Ge2ON2 [Cmc21, no. 36], neutral point defect V_O, O-rich | DFT-r2SCAN | formation energy 3.54 eV
Sc6InS4 (scandium indium sulfide) [P21/m, no. 11], neutral point defect V_Sc (6-fold site), 44-atom cell, from the pure elements | BEEF-vdW (remark: doubtful: it includes the strain energy of another functional's geometry) | formation energy 1.07 eV